{"formula": "Ta2Se", "sg": "C2/m", "xc": "DFT (r2SCAN)", "enthalpy of formation [eV atom⁻¹]": -0.47}
{"formula": "BaSrPI", "sg": "R3m", "xc": "r2SCAN+rVV10", "NN Sr–P separation [angstrom]": 3.05, "NN Ba–P separation [angstrom]": 3.15, "NN Sr–I separation [angstrom]": 3.52}
{"formula": "UNi4Zn", "sg": "F-43m", "xc": "DFT (r2SCAN)", "total DOS at the Fermi energy calculated with SOC [per eV per atom]": 1.07}
{"formula": "MgRh2IrO6", "sg": "R3", "xc": "DFT (r2SCAN)", "average self-force constant of Mg [N/m]": 167, "average self-force constant of Rh [N/m]": 446, "average self-force constant of Ir [N/m]": 610, "average self-force constant of O [N/m]": 247}